Computed values

Calculations on Rb2PbCl6 (space group P-3m1, #164) with HSE06 (remark: without LO-TO splitting) yield a highest-frequency Γ mode without LO–TO splitting of 280 cm⁻¹.
With MACE-MPA-0 (machine-learned potential), we obtain for AgPbF6 (space group P-1, #2) (at the lattice parameters of AgSnF6) (remark: without LO-TO splitting) a highest-frequency Γ mode without LO–TO splitting of 477 cm⁻¹.
Calculations on K2Se3 (space group Cmc21, #36) with r²SCAN+rVV10 (remark: without LO-TO splitting) yield a highest-frequency Γ mode without LO–TO splitting of 250 cm⁻¹.
With PBEsol, we obtain for CdRhPdZn (space group F-43m, #216) (at the lattice parameters of MgRhPdZn) (remark: without LO-TO splitting) a highest-frequency Γ mode without LO–TO splitting of 232 cm⁻¹.
Calculations on AgBiMo2O8 (space group I-4, #82) with r²SCAN (remark: without LO-TO splitting) yield a highest-frequency Γ mode without LO–TO splitting of 870 cm⁻¹.
Calculations on monoclinic MgB12C2 with r²SCAN (remark: without LO-TO splitting) yield a highest-frequency Γ mode without LO–TO splitting of 1103 cm⁻¹.
Calculations on SrMg3Si2 (space group C2/m, #12) with r²SCAN (remark: without LO-TO splitting) yield a highest-frequency Γ mode without LO–TO splitting of 364 cm⁻¹.
Calculations on Hf7SiO16 (space group F-43m, #216) with r²SCAN (remark: without LO-TO splitting) yield a highest-frequency Γ mode without LO–TO splitting of 801 cm⁻¹.
Calculations on Nb4Pt (space group Fmmm, #69) with PET-OMAD-S (machine-learned potential) (remark: without LO-TO splitting) yield a highest-frequency Γ mode without LO–TO splitting of 212 cm⁻¹.
Calculations on fluorite-type PtGa2 (space group Fm-3m) (-1% uniaxial strain along [001]) with r²SCAN (remark: without LO-TO splitting) yield a highest-frequency Γ mode without LO–TO splitting of 171 cm⁻¹.
With PBEsol, we obtain for In2S2Te (space group Immm, #71) (remark: without LO-TO splitting) a highest-frequency Γ mode without LO–TO splitting of 282 cm⁻¹.
Calculations on YScGe2O7 (space group C2) (-0.8% biaxial strain in the (001) plane) with MACE-MPA-0 (machine-learned potential) (remark: without LO-TO splitting) yield a highest-frequency Γ mode without LO–TO splitting of 837 cm⁻¹.
Calculations on ZrAlGe (space group P-62m, #189) with PBEsol (remark: without LO-TO splitting) yield a highest-frequency Γ mode without LO–TO splitting of 301 cm⁻¹.
With PET-MAD-S 1.6 (machine-learned potential), we obtain for AlTa2W8 (space group C2/m, #12) (remark: without LO-TO splitting) a highest-frequency Γ mode without LO–TO splitting of 286 cm⁻¹.
With r²SCAN, we obtain for ZrZnGa2 (space group P4/mmm) (remark: without LO-TO splitting) a highest-frequency Γ mode without LO–TO splitting of 242 cm⁻¹.
Calculations on Mg2HgZn2Te5 (space group I-4m2, #119) with PET-OMat-S+D3(BJ) (machine-learned potential) (remark: without LO-TO splitting) yield a highest-frequency Γ mode without LO–TO splitting of 299 cm⁻¹.